Calculated properties

When a nitrogen substitutional on selenium (N<sub>Se</sub>) in Sr<sub>2</sub>Sb<sub>2</sub>O<sub>2</sub>Se<sub>3</sub> (C2/m) (4i site at (0.37, 0, 0.3), under the growth conditions most favorable for the defect) is calculated with r²SCAN with HSE06 band edges (remark: By its imaginary polar vibration the perfect crystal would distort at 0 K, and these numbers are for the undistorted form), the defect formation energy E^f for a mid-gap Fermi level is 2.28 eV.

We ran HSE06 + SOC on hole carriers in borcarite (Ca<sub>4</sub>Mg[B<sub>4</sub>O<sub>6</sub>(OH)<sub>6</sub>](CO<sub>3</sub>)<sub>2</sub>) (remark: The holes are so heavy that they may hop rather than move in bands, which the calculation assumes) and found that its thermopower S with 1e+18 carriers/cm³ at 600 K is 773 uV/K, its thermopower S with 1e+19 carriers/cm³ at 600 K is 575 uV/K, its thermopower S with 1e+20 carriers/cm³ at 600 K is 377 uV/K and its thermopower S with 1e+21 carriers/cm³ at 600 K is 182 uV/K.

We ran r2SCAN on Li<sub>4</sub>WO<sub>5</sub> (P-1) (at a temperature of 300 K) and found that its intragranular κ<sub>lat</sub> along the a axis (grain size 100 nm) is 2.3 W/(m K), its lattice contribution to the thermal conductivity along b within one grain of size 100 nm is 1.7 W/(m K) and its grain-interior phonon thermal conductivity parallel to c at 100 nm grain size is 2.0 W/(m K).

When In<sub>4</sub>NPBi<sub>2</sub> (P3m1) is calculated with PBEsol, the average volume per atom is 26 Å³ per atom.

We ran r2SCAN on Mg<sub>3</sub>MnAu<sub>12</sub> (P4/mmm) and found that its average Bader charge of Mg is 1.65 e, its average Bader charge of Mn is 1.08 e and its average Bader charge of Au is -0.50 e.

We ran r2SCAN on SrTiIr (P4/nmm) and found that its 4d-projected local density of states at the Fermi level per eV per strontium atom is 0.74, its 3d-projected local density of states at the Fermi level per eV per titanium atom is 1.69 and its 5d-projected local density of states at the Fermi level per eV per iridium atom is 0.31.

We ran r²SCAN and r²SCAN+rVV10 on Zn<sub>2</sub>TeSe (I-42d) (remark: signs depend on the cell's orientation) and found that its purely electronic Pockels coefficient r63 is 2.75 pm/V and its purely electronic Pockels coefficient r41 is 2.74 pm/V.

When the (100) surface plane of CsCl-type DyMg (terminated by Mg over Dy) is calculated with r2SCAN, the E<sub>vac</sub> − E<sub>F</sub> is 3.5 eV.